formula, symmetry, case, theory, result
C13H20Br2O5, P1, -, HSE, computed least direct gap 5.77 eV; computed band gap with spin-orbit coupling 5.72 eV
Ge1 Rh1 Sc2 Si1, C2/m, -, r²SCAN, interband ε2 (3 eV) 14; interband ε2 (5 eV) 9.9
Pd1 Sn3 Sr3, C2/m, -, r²SCAN, mean Bader charge (Sr) 1.35 e; mean Bader charge (Pd) -1.03 e; mean Bader charge (Sn) -1.00 e
Al2 Se4 Zn1(1 1 0) surface, Fd-3m, "terminated by half a layer of Se over half a layer of Al, half a layer of Se and ZnAlSe2", r²SCAN, filled surface states above valence top 0.59 eV; tensile surface stress averaged over directions 0.1 N/m